DFT results

When Zn2SiO4 (I-42d) is calculated with r2SCAN, the unit cell volume is 316.7 Å³ and the number of formula units Z is 4.
We ran r2SCAN on PdRh₄V₅ (No. 123) and found that its unit cell volume (Z = 1) is 135.8 Å³.
We ran PBEsol on Pd₅Co (No. 189) and found that its unit-cell volume is 84.45 Å³ and its number of formula units Z is 1.
When IrMg₃O₆ (No. 148) is calculated with r2SCANh, the volume of the unit cell (hexagonal axes) is 643.8 Å³, the number of formula units Z is 6 and the volume per atom is 10.73 Å³.
We ran PBE on Cd₂SeTe (No. 160) and found that its unit cell volume (hexagonal axes) is 395.1 Å³ and its number of formula units Z is 3.
When Cd2As3I (C2/c) is calculated with PBE, the unit cell volume (Z = 4) is 673.0 Å³ and the volume per atom is 28.04 Å³.
When FeNaS₂ (No. 166) is calculated with r2SCAN+rVV10, the unit cell volume (hexagonal axes, 12 atoms) is 216.7 Å³.
We ran r2SCAN on Mn₂Sr₂O₅ (No. 55) (remark: not the ground state) and found that its unit cell volume (Z = 2) is 228.5 Å³.
When CoAgCs₂I₅Cl (No. 8) is calculated with SevenNet-l3i5+D3(BJ) (machine-learned potential), the volume of the conventional unit cell (20 atoms) is 729.6 Å³.
We ran HSE06 on chalcopyrite MgGeAs₂ and found that its conventional cell volume is 394.9 Å³ and its number of atoms in the cell is 16.
We ran r2SCAN on IrMn₃Si (No. 198) (remark: doubtful) and found that its unit cell volume (20 atoms) is 287.9 Å³.
We ran r2SCAN on ZnSbS (No. 62) and found that its cell volume (12 atoms) is 312.6 Å³.
We ran r2SCAN on low kalsilite (AlKSiO₄) and found that its unit cell volume (Z = 2) is 201.8 Å³.
When In₃BaNaP₄ (No. 215) is calculated with PBE+D4, the volume of the unit cell is 263.1 Å³, the number of formula units Z is 1 and the volume per atom is 29.23 Å³.
We ran r2SCAN on ZnK₂P₂O₇ (No. 136) and found that its volume of the conventional unit cell is 699.4 Å³ and its number of atoms in the cell is 48.
When Ta₃W (No. 123) is calculated with EAM (force field), the unit cell volume (Z = 1) is 69.40 Å³ and the volume per atom is 17.35 Å³.